DFT results

We ran PBEsol on Ta2Co12AlGa (space group I4/mmm) and found that its unit-cell volume is 361.4 Å³, its number of formula units Z is 2 and its volume per atom is 11.29 Å³. When InGa3S4 (space group P3m1) is calculated with PBE+D4, the cell volume V is 178.7 Å³ and the number of atoms in the cell is 8. When La2Cu2O5 (space group C2/m) is calculated with PBEsol, the unit cell volume (18 atoms) is 248.5 Å³. We ran PW91 on wurtzite InP (space group P63mc) and found that its unit cell volume (Z = 2) is 107.1 Å³. When CeGeO4 (space group I41/amd) is calculated with r2SCAN+rVV10, the cell volume V is 323.3 Å³ and the number of formula units Z is 4. We ran r2SCAN on Fe3Al2 (space group Fdd2) and found that its volume of the unit cell (Z = 8) is 506.4 Å³ and its volume per atom is 12.66 Å³. When CsKAgLaCl6 (space group F-43m) is calculated with PBE, the unit cell volume (40 atoms) is 1340 Å³. We ran TPSSh on Cu2ZnGeTe2Se2 (space group P1) and found that its volume of the unit cell is 195.3 Å³ and its number of atoms in the cell is 8. We ran RPBE on NaOsO3 (space group Pnma) and found that its cell volume V is 228.6 Å³, its number of formula units Z is 4 and its volume per atom is 11.43 Å³. When RbBiHf2O6 (space group P4mm) is calculated with HSEsol, the cell volume (Z = 1) is 141.3 Å³. We ran HSE06 on GaAl2BN4 (space group P3m1) and found that its unit cell volume (Z = 1) is 76.21 Å³. We ran r2SCAN+rVV10 on Pt2IrO6 (space group P-31m) and found that its unit cell volume (9 atoms) is 102.8 Å³.